Computed values

YMg2Ag4Zn (space group R-3m, No. 166) by DFT (r2SCAN) -> average Y Bader charge 1.70 e, average Mg Bader charge 1.50 e, average Ag Bader charge -1.21 e, average Zn Bader charge 0.13 e
Cs2NaAcI6 (space group Fm-3m, No. 225) by r²SCAN+rVV10 -> average Cs Bader charge 0.88 e, average Na Bader charge 0.86 e, average Ac Bader charge 2.02 e, average I Bader charge -0.77 e